According to hybrid DFT (HSE06), ZrNbO4 in C2/m has a calculated band gap of 1.11 eV. At the rMS-RPBEl level, MgZn3Ge4O12 in C2 (remark: doubtful) shows a hole effective mass (harmonic mean over directions) of 2.053 m_0. According to DFT (r2SCAN), N2Sr3 in #206 has an incompressibility of 55 GPa. According to DFT (r2SCAN), Ga3InSn3 in #176 has an average Bader volume per In atom of 24.7 Å3, an average Bader volume per Ga atom of 19.6 Å3 and an average Bader volume per Sn atom of 27.1 Å3. At the DFT (r2SCAN) level, Sr2Ni3PdSn4 in P-4m2 shows an electronic density of states at the Fermi level N(EF) of 0.55 per eV per atom. At the DFT (PBEsol) level, Pb2SnGeAs4 in I-4 (remark: doubtful: it relaxed to a cell whose proportions differ from the given one's by over 8%; without LO-TO splitting) shows a highest-frequency Γ mode without LO–TO splitting of 253 1/cm. At the DFT (r2SCAN) level, ZrRhCuAl in F-43m shows a dip position in the reflection spectrum of 650 nm and a reflectance at the dip of 35 %. According to DFT (r2SCAN), a vacancy of Al next to interstitial H in α-Al2O3 in R-3c (remark: the host may rearrange around v_Al–H_i(+1)) has a (0/+) level relative to the valence band maximum of 0.27 eV. At the DFT (r2SCAN) level, a random mixed crystal of SrGd0.5Y1.5O4 in #62 shows an atomic volume of 14.8 A^3/atom. At the DFT (r2SCAN) level, BaCuZn12 in Fm-3c shows a crystallographic density Dx of 7.33 g cm⁻³, a ΔE vs. competing phases of -26 meV/atom, an energy of cohesion of 1.92 eV atom⁻¹ and an electronic density of states at the Fermi level N(EF) of 0.20 per eV per atom. At the DFT (r2SCAN) level, MgPo in F-43m shows an incompressibility of 32 GPa. At the hybrid DFT (HSE06) level, Ba5Bi2Si in #62 shows a calculated Eg (direct) of 0.90 eV, a calculated Eg^SOC of 0.59 eV and a calculated minimum vertical band gap in the presence of SOC of 0.59 eV. According to DFT (r2SCAN), Sr3Ca3Pb10 in C2 (on the lattice of Sr3Ca3Sn10) has a DOS within ~0.4 eV of EF of 0.420 states/eV per atom. At the r2SCAN+U level, FeLi3Ni4O8 in #2 shows a mh* at 13° from [110] of 1.0 m_0, a mh* at 2° from [011] of 2.2 m_0 and a mh* at 13° from [101] of 2.6 m_0. According to DFT (r2SCAN), Ba12CaAu6 in Im-3 has an Au–Au nearest-neighbor distance of 2.96 Å, a nearest-neighbour bond length d(Ba–Au) of 3.24 Å and a nearest-neighbour bond length d(Ba–Ca) of 4.40 Å. At the DFT (r2SCAN) level, Rh2Sb in #62 shows an elastic stiffness constant C11 of 200 GPa, an elastic stiffness constant C12 of 154 GPa, an elastic stiffness constant C13 of 133 GPa, an elastic stiffness constant C22 of 289 GPa, an elastic stiffness constant C23 of 164 GPa and an elastic stiffness constant C33 of 298 GPa.